AgPt2O5 [C2/c], double counting: following, kelvin: 600 / PBEsol+DMFT at 600 K / smaller of the magnetic-ion shares of the valence and conduction band edge states in DMFT, taken as 0 when no gap exists or a wide band sets it: 0.0 %
Ca3Cr2O6 [C2/m], double counting: following, kelvin: 600 / PBEsol+DMFT at 600 K / smaller of the magnetic-ion shares of the valence and conduction band edge states in DMFT, taken as 0 when no gap exists or a wide band sets it: 79 % / mean long-time local moment on chromium in dynamical mean-field theory: 2.9 Bohr magnetons